## Ti3Sn [Pm-3m]
SevenNet-l3i5 (machine-learned potential) results
lowest optical phonon at the zone centre (negative if imaginary): 99.84 cm⁻¹

## Pb3Zr2TiO9 [P3m1]
HSE06 hybrid DFT results
calculated band gap: 4.01 eV